Calculated properties

| Crystal | Space group | Case | expt. | Theory | Remark | Result |
|---|---|---|---|---|---|---|
| LaHf2Fe9 | R-3m | - | - | r2SCAN | - | volume 14.9 Å³/atom |
| H4CoO2Br2 | C2/m | S incorporated on the Br sublattice, 1/6 substitution | - | HSE06 | doubtful | calculated widest gap near the Fermi level 1.445 eV |
| Nb2VS3 | R32 | - | - | TM | - | volume 14.7 Å³/atom |
| CsYSnTe3 | P21/m | - | - | r2SCAN+rVV10 | - | nearest neighbours (Sn–Te) 2.84 Å; nearest neighbours (Y–Te) 3.04 Å; nearest neighbours (Cs–Te) 3.78 Å |
| Al4BNPAs3 | Cm | - | - | r2SCAN | - | lowest optical phonon at the zone centre (negative if imaginary) -616.8 cm⁻¹ |
| chalcopyrite CdSnP2 | I-42d | (001) in-plane biaxial strain of +3% | - | r2SCAN | - | energy relative to the unstrained cell 10.91 meV/atom; mean in-plane stress, positive in tension 2.266 GPa |
| Hf2CoAl3 | P63/mmc | - | - | r2SCAN | - | sizes of spin moments (with spin-orbit coupling, Hf) 0.19 μB; sizes of spin moments (with spin-orbit coupling, Co) 1.21 μB; net spin moment (with spin-orbit coupling) 1.73 μB per formula unit |
| InAl2CrSe6 | C2/c | - | - | r2SCAN | - | shear modulus 30.9 GPa; Young's modulus 79.8 GPa; Poisson ratio 0.29; density 4.88 g/cm³; hydrostatic bulk modulus 63.0 GPa; universal anisotropy index 0.39 |
| MnFeCo2Al3 | I4mm | - | - | r2SCAN | - | volume 11.8 Å³/atom |
| Ar | Fm-3m | P = 4 GPa | Ar (solid, Fm-3m) at ambient pressure: electron mass 0.45 m_e (from Wannier series of CH3I impurity, impurity exciton spectra) | LDA | - | mean electron effective mass 0.44 m_e |
| MgPb2SnSe4 | C2/m | at 2 GPa | - | PBEsol | - | lowest optical phonon at the zone centre (negative if imaginary) 50.84 cm⁻¹ |
| GeO2 | P3121 | vanadium interstitial migration, α-quartz, q=+2, unpaired electrons: 3 | - | r2SCAN | - | migration barrier (along [0 0 1]) 0.32 eV; upper bound on the migration barrier (in all three dimensions) 1.66 eV |
| Ca2BiGaO6 | P21/c | conduction electrons | - | r2SCAN + SOC | - | Seebeck coefficient at 600 K (doping 1e+18 per cm³) -524 μV/K; Seebeck coefficient at 600 K (doping 1e+19 per cm³) -328 μV/K; Seebeck coefficient at 600 K (doping 1e+20 per cm³) -149 μV/K; Seebeck coefficient at 600 K (doping 1e+21 per cm³) -46 μV/K |
| SrAg2PbGe | Imm2 | - | - | PBEsol | - | density of states within about 0.2 eV of the Fermi level 0.304 states/eV per atom; shear modulus (Hill average) 26.13 GPa; Young's modulus (Hill average) 68.22 GPa; Poisson's ratio (Hill average) 0.305; longitudinal speed of sound in a polycrystal 3.372 km/s; transverse speed of sound in a polycrystal 1.785 km/s |
| Na2MgAlF7 weberite | - | conduction electrons | - | r2SCAN + SOC | - | highest power factor over relaxation time (300 K) 3.2 ×10¹⁰ W/(m K² s); highest power factor over relaxation time (600 K) 8.9 ×10¹⁰ W/(m K² s); highest power factor over relaxation time (900 K) 16 ×10¹⁰ W/(m K² s) |
| Zn4P6N12S | I-43m | S antisite on the Zn site | - | r2SCAN with HSE06 band edges | - | transition level above valence band (0/-1) 2.34 eV; transition level below conduction band (0/-1) 3.49 eV; transition level above valence band (-1/-2) 2.92 eV; transition level below conduction band (-1/-2) 2.91 eV |
| ordered Ti3In0.5Ga0.5 | Pm-3 | - | - | r2SCAN | - | log moment slope with log volume 3.54 |
| ordered FrNiBr1.5Cl1.5 | R-3m | with the lattice vectors of Fr2Pd2Br3Cl3 | - | r2SCAN | - | mean distance to the nearest neighbour 2.793 Å; mean distance from the Ni site to its 6 nearest neighbours 2.592 Å |
| C18H20N2O14S2 | P-1 | - | - | r2SCAN+rVV10 | - | bulk modulus 19 GPa |
| InAuAs2 | P2/m | - | - | PBEsol | - | bulk modulus 60 GPa |
| Sc2Pd6Al | R-3m | - | - | r2SCAN | - | wavelength (dip in reflectance) 700 nm; reflectance (dip in reflectance) 53 % |
| LaYNi2B2N2 | P4mm | - | - | r2SCAN | - | interband ε2 (3 eV) 8.3; interband ε2 (5 eV) 5.2 |
| Sm2SiO4Se | Pbcm | Si(2p3/2) photoemission peak | - | HSE06 | - | binding energy from the valence band top 101.04 eV |
| CoRuP4 | P2/m | - | - | r2SCAN | metallic, and in good metals electrons carry most of the heat | bulk over shear modulus 1.31; longitudinal sound speed 8.09 km/s; transverse sound speed 4.98 km/s; mean sound speed 5.49 km/s; Debye temperature 682 K; minimum lattice thermal conductivity 1.7 W/(m K) |
| Ba2MgSnSe5 | Cmc21 | - | - | r2SCAN+rVV10 | - | field gradient Vzz (Mg) 1.11 ×10²¹ V/m²; field gradient's asymmetry (Mg) 0.24; quadrupole coupling size (Mg) 5.36 MHz; highest NQR line (Mg) 1.59 MHz; field gradient Vzz (Sn) 5.50 ×10²¹ V/m²; field gradient's asymmetry (Sn) 0.88 |
| Au2SiF8 | P-1 | - | - | r2SCAN+rVV10 | - | shear modulus 12 GPa; Young's modulus 33 GPa |
| ScTiSbO6 | P-31c | p-type carriers | - | r2SCAN + SOC | - | highest power factor over relaxation time (300 K) 26 ×10¹⁰ W/(m K² s); highest power factor over relaxation time (600 K) 42 ×10¹⁰ W/(m K² s); highest power factor over relaxation time (900 K) 45 ×10¹⁰ W/(m K² s) |
| HfPt6Sn | P4/mmm | - | - | r2SCAN | - | plasma frequency 1.93 eV; rms Fermi velocity 3.08 ×10⁵ m/s; resistivity times mean free path 44.5 ×10⁻¹⁶ Ω m²; lowest plasma frequency 1.81 eV; highest plasma frequency 1.98 eV; resistivity times mean free path along best axis 42.6 ×10⁻¹⁶ Ω m² |
| Nb3AlC | Pm-3m | - | - | PET-OMat-S (machine-learned potential) | - | volume 16.0 Å³/atom |
| Sc4Ta4Sn3Ge | I4mm | - | - | PET-OMat-S (machine-learned potential) | doubtful: the cell is unstable against strain in DFT | elastic constant C11 223.8 GPa; elastic constant C12 17.65 GPa; elastic constant C13 62.16 GPa; elastic constant C33 198.6 GPa; elastic constant C44 42.36 GPa |
| RbBeSb | P63/mmc | - | - | r2SCAN+D4 | - | hole mass (harmonic mean over directions) 0.280 m_e |
| largely disordered AlAu deposited on a-ZrO2, with 7 interfacial O atoms per nm² | - | - | - | r2SCAN with HSE06 band edges | a learned potential made the glass; doubtful | hole barrier 3.908 eV |